formula & space group & system & method & result \\
\hline
TaCo2Al & P4/mmm & - & DFT-HSE06 & lowest optical-branch frequency at the BZ center (negative for an imaginary mode) 144.9 cm-1 \\
monoclinic In$_4$O$_4$I$_3$Br & Cm & - & r2SCAN+D3(BJ) & lowest optical-branch frequency at the BZ center (negative for an imaginary mode) -53.84 cm-1 \\
A-type La$_2$O$_3$ & - & - & DFT-r2SCAN & lowest optical-branch frequency at the BZ center (negative for an imaginary mode) 102.3 cm-1; lattice thermal conductivity at 300 K, averaged over x, y and z 4.112 W/m·K; phonon thermal conductivity perpendicular to the c-axis at 300 K 4.181 W/m·K; phonon thermal conductivity along the c-axis at 300 K 3.975 W/m·K; mean κ$_{lat}$ of the monoisotopic crystal at T = 300 K 4.114 W/m·K \\
rhombohedral NbSe$_2$H & R3m & - & PET-MAD-S 1.6+D3(BJ) (machine-learned potential) & lowest optical-branch frequency at the BZ center (negative for an imaginary mode) 148.2 cm-1 \\
monoclinic VBiO$_5$ & C2/c & on the lattice of VSbO5 & PET-OMAD-S (machine-learned potential) & lowest optical-branch frequency at the BZ center (negative for an imaginary mode) 26.33 cm-1 \\
tetragonal TaPd$_2$Ni & I4/mmm & - & DFT-PBEsol & lowest optical-branch frequency at the BZ center (negative for an imaginary mode) 137.7 cm-1 \\
Mn2Ge & P63/mmc & +1% biaxial strain in the (0001) plane & DFT-r2SCAN & lowest optical-branch frequency at the BZ center (negative for an imaginary mode) 113.1 cm-1 \\
trigonal Cd$_5$ZnS$_2$Te$_4$ & P3m1 & - & SOGGA & lowest optical-branch frequency at the BZ center (negative for an imaginary mode) 17.31 cm-1 \\